We ran r2SCAN on Sr3Zn4Si4 (Immm) and found that its Sr 4d projected DOS at the Fermi level (states/eV per Sr atom) is 0.46, its Zn 3d projected DOS at the Fermi level (states/eV per Zn atom) is 0.010 and its Si 3p projected DOS at the Fermi level (states/eV per Si atom) is 0.26.
We ran r2SCAN on Mg1 P3 Rh4 Sr2 (#115) and found that its free-carrier plasma frequency is 3.39 eV, its Fermi velocity v_F (rms) is 4.45 ×10⁵ m/s, its ρ_0λ product is 20.5 ×10⁻¹⁶ Ω m², its lowest free-carrier plasma energy is 3.28 eV, its largest principal value of ω_p is 3.60 eV and its best-axis ρλ is 18.0 ×10⁻¹⁶ Ω m².
When I-42d AgAlTe2(110) on I-42d CuInTe2(110) is calculated with r²SCAN+rVV10 with HSE06 band edges (remark: not checked against measurements), the valence band offset E_v(AgAlTe2) − E_v(CuInTe2) is -0.44 eV and the conduction band offset E_c(AgAlTe2) − E_c(CuInTe2) is 0.69 eV.
We ran r²SCAN+rVV10 on antimony (Sb) (#64) and found that its imaginary part of the interband dielectric function at 3 eV is 23 and its imaginary part of the interband dielectric function at 5 eV is 6.8.